DFT results

crystal	symmetry	case	theory	remark	result	experimental value
Au₃MgZr₂	P4/mmm, no. 123	-	r²SCAN	-	volume 19.0 Å³/atom	-
Sr₀.₅Pb₀.₅Sn₀.₅Ti₀.₅O₃/KSb₀.₅Ta₀.₅O₃ heterojunction grown on Sr₀.₅Pb₀.₅Sn₀.₅Ti₀.₅O₃(001)	-	-	a dielectric-dependent hybrid+SOC	this method failed a lab check: barrier for electrons	electron barrier from the first layer into the second -0.045 eV	-
PtSnTe	Pca2₁, no. 29	p-type conduction	HSE06+SOC	-	highest power factor over relaxation time (with a coefficient of at least 100 microvolt per K, 300 K) 22 ×10¹⁰ W/(m K² s)	-
Cl₄CoLi₂	P2/m, no. 10	-	r2SCAN+U and HSE06	-	strongest infrared line 201 cm-1; strongest infrared line's intensity 553 km/mol; total infrared intensity 1787 km/mol; highest polar longitudinal frequency 364 cm-1	-
CoAl (110) [Pm3̄m]/Si (110) [Fd3̄m] interface	-	-	r2SCAN+rVV10	-	shortest distance across 2.20 Å; interface dipole 0.05 eV	-
Y2S3	Pnma	Fe on Y's site, site 4c at 0.01 0.25 0.19	HSE	-	transition level above valence band (+2/0) 0.24 eV; transition level below conduction band (+2/0) 1.21 eV; transition level above valence band (0/-1) 0.54 eV; transition level below conduction band (0/-1) 0.92 eV	-
claudetite (As2O3)	P21/c	-	r2SCAN+SOC	-	r2SCAN gap with the coupling 4.23 eV	band gap = 4.0 eV (monoclinic)
a-Ge–Pb–Al–O (19.5 at.% Ge, 14 at.% Pb, 5.4 at.% Al and 61.1 at.% O)	-	-	r2SCAN+rVV10	a learned potential made the glass	density 5.69 g/cm³	-
AlF₆LiSr	P3̄1c, no. 163	free carriers (electrons)	r2SCAN+SOC	-	Seebeck coefficient at 600 K (doping 1e+18 per cm³) -512 μV/K; Seebeck coefficient at 600 K (doping 1e+19 per cm³) -316 μV/K; Seebeck coefficient at 600 K (doping 1e+20 per cm³) -141 μV/K	-
Mg₅MnS₆	C2/m, no. 12	-	r2SCAN and HSE06	-	highest polar longitudinal frequency 397 cm-1	-
LaSe₃Y	Pnma, no. 62	-	r2SCAN+rVV10	-	vibrational free energy (50 K) 24 meV/atom; vibrational free energy (100 K) 19 meV/atom; vibrational free energy (200 K) -4 meV/atom; vibrational free energy (298 K) -39 meV/atom; vibrational free energy (600 K) -189 meV/atom; vibrational free energy (1000 K) -447 meV/atom	-
DyNiPtO4	C2	-	r2SCAN+U	4f moments left out	net magnetic moment 0.00 μB/atom	-
FeNi₆Pt₂	C2/m, no. 12	-	r²SCAN	-	nearest neighbours (Ni–Ni) 2.43 Å; nearest neighbours (Fe–Ni) 2.45 Å; nearest neighbours (Ni–Pt) 2.54 Å	-
Pt₄SnU	F4̄3m, no. 216	-	r²SCAN	-	net magnetic moment 0.39 μB/atom	-
ordered In₀.₆Ga₀.₄P₀.₈Sb₀.₂	P1, no. 1	neutral point defect Ga_In (site 1 of 3), 40-site supercell, all Δμ = 0 relative to the elemental phases	GGA-PBEsol	-	formation energy -0.25 eV	-
CsF₆HgRb	P3m1, no. 156	-	r²SCAN	-	net magnetic moment 0.00 μB/atom	-
BN (0001) [P6₃/mmc]/Sr₂NBr (0001) [R3̄m] interface, coincidence cell 2	-	-	r2SCAN+rVV10	-	work of separation 0.185 J/m²; shortest distance across 3.44 Å; interface dipole -0.0332 eV	-
AmK₃O₄	P2/c, no. 13	-	r²SCAN	-	electrons per atom (filled shells, O 2p) 4.8; band centre from the valence band top (filled shells, O 2p) -2.18 eV	-
Ba₂GeInSe₅	Cmc2₁, no. 36	-	r2SCAN+rVV10	-	quadrupole coupling size (Ge) 43.1 MHz; highest NQR line (Ge) 7.18 MHz	-
N₇Si₄SrY	P6₃mc, no. 186	neutral point defect V_Si, Wyckoff 2a, (x, y, z) = (0, 0, 0.45), Si-rich chemical potentials	r²SCAN	-	change of net moment 0.0 μB	-
Cs₂Ge₃O₉Sn	P6₃/m, no. 176	-	r²SCAN	-	rms displacement along one axis at 0 K (Cs) 0.044 Å; rms displacement along one axis at 0 K (Sn) 0.031 Å; rms displacement along one axis at 0 K (Ge) 0.036 Å; rms displacement along one axis at 0 K (O) 0.063 Å	-
In₂N₇Sc₂Y₃	R3m, no. 160	point defect Ti_Y (site 1 of 3), on 1 of 9 sublattice sites	r2SCAN-L	doubtful: it includes the strain energy of another functional's geometry	substitution energy 0.84 eV	-
CoTe₂Ti	Cmce, no. 64	-	r2SCAN+SOC	-	magnetic anisotropy constant 1.09 MJ/m³; magnetic anisotropy energy 0.62 meV per magnetic atom; spin magnetisation 0.13 T	-
Ti8SnBi2	C2/m	-	r²SCAN	-	volume 18.9 Å³/atom	-
B₄Ca₂CoRu₃	P4̄m2, no. 115	-	r²SCAN	-	states at the Fermi level per eV per atom of its element (Ca 3d) 0.18; states at the Fermi level per eV per atom of its element (Co 3d) 0.51; states at the Fermi level per eV per atom of its element (Ru 4d) 0.60; states at the Fermi level per eV per atom of its element (B 2p) 0.12	-
HfO₂ (101) (tetragonal zirconia structure) with a Sb (0001) overlayer	-	-	r2SCAN+rVV10	-	spacing 2.57 Å	-
IrLaP	I4₁md, no. 109	-	r²SCAN	-	mean Bader charge (La) 1.64 e; mean Bader charge (Ir) -0.94 e; mean Bader charge (P) -0.70 e	-
AsCrO₆Ti	P3̄1c, no. 163	-	r2SCAN+U	-	mean on site force constant (Cr) 268 N/m; mean on site force constant (Ti) 365 N/m; mean on site force constant (As) 527 N/m; mean on site force constant (O) 256 N/m	-
KLiP₂Si	C2/m, no. 12	-	r2SCAN shifted to the HSE06 gap	-	refractive index at long wavelengths 2.52; electronic permittivity 6.35; refractive index at 589 nm 2.64; birefringence at long wavelengths 0.237; birefringence at 589 nm 0.175; onset of direct absorption at 1 per μm 1.47 eV	-
Al2TiO5	Cmc21	(010) surface, ending in O over O and Ti, from the bulk band edges	HSE	-	surface electron affinity 4.37 eV	-
HfFeRh4Zn2	P4/mmm	-	r²SCAN	-	permittivity at 633 nm (ε1) 6.5; permittivity at 633 nm (ε2) 25	-
HgGa2Te3S	P1	-	r2SCAN+rVV10	-	volume 29.5 Å³/atom	-